1. amorphous Si–As–Sb–Se (12 at.% Si, 17 at.% As, 27 at.% Sb and 44 at.% Se): r2SCAN+rVV10 (remark: a learned potential made the glass) vibrational entropy at 300 K 4.86 k_B per atom, zero-point vibrational energy 28.9 meV atom⁻¹
2. amorphous Si–C–O–H (19 at.% Si, 53 at.% C, 9 at.% O and 19 at.% H, density 2.348 g/cm³): r2SCAN+rVV10 (remark: a learned potential made the glass) vibrational entropy at 300 K 0.983 k_B per atom, zero-point vibrational energy 162 meV atom⁻¹
3. amorphous Fe30Co27Cr27Nb16: r2SCAN meta-GGA (remark: a learned potential made the glass; some cells are partly ordered) vibrational entropy at 300 K 3.72 k_B per atom, zero-point vibrational energy 34.6 meV atom⁻¹
4. amorphous Si79N14H7 at 2.344 g/cm³: r2SCAN+rVV10 (remark: a learned potential made the glass) vibrational entropy at 300 K 2.10 k_B per atom, zero-point vibrational energy 79.4 meV atom⁻¹
5. amorphous Fe–Ta–B (65 at.% Fe, 10 at.% Ta and 25 at.% B): r2SCAN meta-GGA (remark: a learned potential made the glass) vibrational entropy at 300 K 2.98 k_B per atom, zero-point vibrational energy 50.6 meV atom⁻¹
6. amorphous Fe–B–P (74 at.% Fe, 20 at.% B and 6 at.% P): r2SCAN meta-GGA (remark: a learned potential made the glass) vibrational entropy at 300 K 2.91 k_B per atom, zero-point vibrational energy 50.4 meV atom⁻¹
7. amorphous Si93Ti7 oxide: r2SCAN+rVV10 (remark: a learned potential made the glass; the cells have voids) vibrational entropy at 300 K 1.72 k_B per atom, zero-point vibrational energy 103 meV atom⁻¹
8. amorphous Hf-Al-O-N (cation ratio Hf:Al = 70:30, N/(N+O) = 0.32): r2SCAN+rVV10 (remark: a learned potential made the glass) vibrational entropy at 300 K 2.24 k_B per atom, zero-point vibrational energy 74.0 meV atom⁻¹
9. amorphous B70P30 oxide: r2SCAN+rVV10 (remark: a learned potential made the glass) vibrational entropy at 300 K 1.52 k_B per atom, zero-point vibrational energy 122 meV atom⁻¹
10. amorphous HfLuOx (Hf:Lu = 50:50): r2SCAN+rVV10 (remark: a learned potential made the glass) vibrational entropy at 300 K 2.67 k_B per atom, zero-point vibrational energy 62.5 meV atom⁻¹
11. amorphous SbTe (atomic ratio Sb:Te = 40:60): r2SCAN+rVV10 (remark: a learned potential made the glass) vibrational entropy at 300 K 6.12 k_B per atom, zero-point vibrational energy 16.6 meV atom⁻¹
12. amorphous Ge–Te–Se (21 at.% Ge, 51 at.% Te and 28 at.% Se): r2SCAN+rVV10 (remark: a learned potential made the glass) vibrational entropy at 300 K 5.51 k_B per atom, zero-point vibrational energy 22.4 meV atom⁻¹
13. amorphous Ta42Ti27Zr21Hf10 oxide: r2SCAN+rVV10 (remark: a learned potential made the glass) vibrational entropy at 300 K 2.30 k_B per atom, zero-point vibrational energy 71.9 meV atom⁻¹
14. amorphous BiTiTeOx (Bi:Ti:Te = 28:7:65): r2SCAN+rVV10 (remark: a learned potential made the glass) vibrational entropy at 300 K 3.07 k_B per atom, zero-point vibrational energy 59.1 meV atom⁻¹
15. amorphous Ta63La37 oxide: r2SCAN+rVV10 (remark: a learned potential made the glass) vibrational entropy at 300 K 2.65 k_B per atom, zero-point vibrational energy 65.7 meV atom⁻¹
16. amorphous Ag–P–Te–Se (13 at.% Ag, 9 at.% P, 73 at.% Te and 5 at.% Se): r2SCAN+rVV10 (remark: a learned potential made the glass) vibrational entropy at 300 K 5.91 k_B per atom, zero-point vibrational energy 19.0 meV atom⁻¹
17. amorphous Sn-In-Zn-O (cation ratio Sn:In:Zn = 65:21:14): r2SCAN+rVV10 (remark: a learned potential made the glass) vibrational entropy at 300 K 2.48 k_B per atom, zero-point vibrational energy 66.1 meV atom⁻¹
18. amorphous HfAlOx (Hf:Al = 71:29): r2SCAN+rVV10 (remark: a learned potential made the glass) vibrational entropy at 300 K 2.23 k_B per atom, zero-point vibrational energy 73.5 meV atom⁻¹
19. amorphous TaSrOx (Ta:Sr = 61:39): r2SCAN+rVV10 (remark: a learned potential made the glass) vibrational entropy at 300 K 2.74 k_B per atom, zero-point vibrational energy 65.4 meV atom⁻¹
20. amorphous BaTiTeOx (Ba:Ti:Te = 34:7:59): r2SCAN+rVV10 (remark: a learned potential made the glass) vibrational entropy at 300 K 3.27 k_B per atom, zero-point vibrational energy 56.7 meV atom⁻¹
21. amorphous In-Ga-Zn-O (cation ratio In:Ga:Zn = 44:28:28): r2SCAN+rVV10 (remark: a learned potential made the glass) vibrational entropy at 300 K 2.65 k_B per atom, zero-point vibrational energy 62.3 meV atom⁻¹
22. amorphous Zr–Cu–P (68 at.% Zr, 14 at.% Cu and 18 at.% P): r2SCAN meta-GGA (remark: a learned potential made the glass) vibrational entropy at 300 K 4.15 k_B per atom, zero-point vibrational energy 31.2 meV atom⁻¹
23. amorphous Zr66Pd21N13: r2SCAN meta-GGA (remark: a learned potential made the glass) vibrational entropy at 300 K 4.16 k_B per atom, zero-point vibrational energy 33.5 meV atom⁻¹
24. amorphous Fe72B15W13: r2SCAN meta-GGA (remark: a learned potential made the glass) vibrational entropy at 300 K 3.33 k_B per atom, zero-point vibrational energy 43.9 meV atom⁻¹